Na2Y2ZrSe6 (C2/m); r2SCAN+rVV10 shifted to the HSE06 gap; refractive index at long wavelengths 2.51; electronic permittivity 6.30; refractive index at 589 nm 2.79; birefringence at long wavelengths 0.225; birefringence at 589 nm 0.354; onset of direct absorption at 1 per μm 2.80 eV
C7H9N (C2/c); r2SCAN+rVV10; mean electron mass 1.70 m_e
tetragonal Cd5OSe4 (I-4m2); DFT-PBEsol (remark: without LO-TO splitting); top optical phonon 345 cm-1
Mg3AuGa3 (C2/m); r2SCAN, from the Fermi surface; mean plasma frequency 5.31 eV
orthorhombic Au3LaBa (Cmcm); DFT-r2SCAN; resistivity times mean free path along worst axis 40.3 ×10⁻¹⁶ Ω m²
triclinic Ti5Bi4Sr2O18 (P1); DFT-r2SCAN; mean Bader charge (Sr) 1.63 e; mean Bader charge (Bi) 1.98 e; mean Bader charge (Ti) 2.31 e; mean Bader charge (O) -1.26 e
SrHgGeSe4 (Ama2); r2SCAN+rVV10 and r2SCAN; largest shear thickness coupling k2 0.6 %; largest clamped film e31f 0.16 C/m²; largest harvesting figure 0.21 GPa
tetragonal HfCl4 (I-42m), at the lattice parameters of TiCl4; r2SCAN+D3(BJ); lowest optical phonon at the zone centre (negative if imaginary) 76.57 cm⁻¹
Pmn21 Ag3PS4(110)/I41/amd GdVO4(110) junction; r2SCAN+rVV10; work of separation 0.52 J/m²; shortest distance across 2.33 Å; interface dipole 0.18 eV
YRu2Si2 (I4/mmm); DFT-r2SCAN; resistivity at 300 K (a) 19 μΩ cm; resistivity at 300 K (c) 11 μΩ cm
Cmc21 Rb2Se3(110)/F-43m GaAs(111)B junction, lattice match 2; r2SCAN+rVV10 with HSE06 band edges; valence offset (film less substrate) -1.05 eV; conduction offset (film less substrate) -0.809 eV
tetragonal Pt2NiCo (P4/mmm), (101)-oriented surface; DFT-r2SCAN; work function 4.77 eV
Ti6MoIn5 (C2/m); DFT-r2SCAN; states at the Fermi level 0.61 per eV per atom
rhombohedral ZrHf2Al4C6 (R3m); DFT-HSE06; density of states within about 0.4 eV of the Fermi level 0.090 states/eV per atom
monoclinic AgPd2S (P21/c); DFT-r2SCAN; resistivity times mean free path along worst axis 23.5 ×10⁻¹⁶ Ω m²
Li2GeSeTe (P21/m); DFT-PBEsol; energy of formation -0.69 eV/atom
Ge3Si (P-4m2), interstitial H; r2SCAN, against HSE06's band edges; defect's donor level, below the conduction-band bottom 0.55 eV; defect's deepest level, from the nearer band edge 0.36 eV; defect's acceptor level, above the valence-band top 0.36 eV; formation energy of interstitial H⁺ at the valence-band top 1.81 eV
tetragonal GaMg2AgS4 (I-42m), Mg vacancy (V_{Mg}); r2SCAN with HSE06 band edges; transition level above valence band (-1/-2) 1.58 eV; transition level below conduction band (-1/-2) 1.69 eV
tetragonal GaAgNi2 (P4/mmm); DFT-r2SCAN; states at the Fermi level 0.25 per eV per atom
monoclinic K3GeTe3 (C2/c); r2SCAN+rVV10; mean electron mass 0.54 m_e
P63mc BeO(11-20)/R-3m RbHoSe2(0001) junction, lattice match 2; r2SCAN+rVV10 with HSE06 band edges (remark: 4f levels left out); valence offset (film less substrate) -6.44 eV; conduction offset (film less substrate) 0.594 eV
rhombohedral Np3PaNa4Se8 (R-3m); r2SCAN+rVV10; electrons per atom (filled shells, Se 4p) 4.7; band centre from the Fermi level (filled shells, Se 4p) -3.73 eV
rhombohedral Bi2ZrCa (R-3m); r2SCAN+rVV10; colour CIELAB (L*) 65; colour CIELAB (a*) -1; colour CIELAB (b*) -8; colour CIELAB (C*) 8
I4/mmm Ba4As2O(110) on P21/c Ba2Bi2O5(10-1); r2SCAN+rVV10 with HSE06 band edges; valence offset (film less substrate) 2.33 eV; conduction offset (film less substrate) 0.734 eV
monoclinic C14H9NOS (P21); r2SCAN+rVV10; nearest neighbours (C–H) 1.08 Å; nearest neighbours (C–N) 1.16 Å; nearest neighbours (C–O) 1.21 Å; nearest neighbours (C–C) 1.38 Å; nearest neighbours (C–S) 1.77 Å
tetragonal AuPt5 (P4/mmm); DFT-r2SCAN; colour CIELAB (L*) 88; colour CIELAB (a*) 0.00; colour CIELAB (b*) 5; colour CIELAB (C*) 5
alpha-quartz GeO2 (P3121), P on Ge's site next to a vacancy of Ge; DFT-HSE06 (remark: the host may rearrange around P_Ge–v_Ge(+1); P_Ge–v_Ge can rearrange into a lower defect; shallow levels aren't counted); highest stable charge 1 e
raspite (WPbO4); r2SCAN+U; energy of formation -2.02 eV/atom; vs experiment: WPbO4 (tetragonal, I41/a): formation enthalpy = -1121.3 kJ/mol (298 K)
C14H12N2O4 (P-1); HSEsol; theoretical band gap 3.99 eV
GdVO4 (I41/amd), +1.5% biaxial strain in the (100) plane, other dimensions held; DFT-PBEsol; net moment 1.17 μB/atom
monoclinic C6N4 (P21/c), pressure: 0.5 GPa; PET-OMat-S+D3(BJ) (machine-learned potential) (remark: without LO-TO splitting); top optical phonon 2280 cm-1
YSc2Mg9 (R-3m); DFT-r2SCAN; elastic constant (C11) 85.4 GPa; elastic constant (C12) 26.1 GPa; elastic constant (C13) 24.4 GPa; elastic constant (C33) 81.8 GPa; elastic constant (C44) 29.0 GPa; elastic constant (C14) 3.0 GPa